Simulation summary

According to r2SCAN, hexagonal Ba2AuCuAs2 (P-6m2) has a unit cell volume of 158.8 Å³ and a number of atoms in the cell of 6.
At the MACE-MPA-0 (machine-learned potential) level, tetragonal FeNi2MgN (P4/mmm) shows a unit cell volume (5 atoms) of 56.73 Å³.
At the PBE level, SnPbTe2 (P4/mmm) shows a unit cell volume of 136.2 Å³, a number of formula units Z of 1 and a volume per atom of 34.06 Å³.
At the r2SCAN level, MnAl6 (Cmcm) shows a unit cell volume of 425.0 Å³, a number of atoms in the cell of 28 and a volume per atom of 15.18 Å³.
According to revPBE, antifluorite Li2Se (Fm-3m) has a unit cell volume of 224.9 Å³, a number of atoms in the cell of 12 and a volume per atom of 18.74 Å³.
According to PBEsol+D3(BJ), orthorhombic CsHg2TlTe4 (I222) (remark: doubtful: it relaxed to a cell whose proportions differ from the given one's by over 8%) has a unit cell volume of 566.2 Å³ and a number of formula units Z of 2.
At the optB88-vdW level, tetragonal AgAlTe2 (I-42d) shows a unit cell volume of 512.5 Å³ and a number of formula units Z of 4.
According to HSE06, rhombohedral In3BP3As (R3m) has a unit cell volume (hexagonal axes, Z = 3) of 547.4 Å³.
At the PBEsol level, CaTi2In4 (I4/mmm) shows a unit cell volume (Z = 2) of 300.7 Å³.
At the PBEsol level, L12 LaPd3 shows a unit cell volume (4 atoms) of 71.76 Å³ and a volume per atom of 17.94 Å³.
At the r2SCAN level, monoclinic AgZnAl4 (C2/m) shows a unit cell volume of 191.0 Å³ and a number of atoms in the cell of 12.
According to PET-OMAD-S+D3(BJ) (machine-learned potential), PbGeSi2O8 (Pm) has a unit cell volume of 114.4 Å³ and a number of atoms in the cell of 12.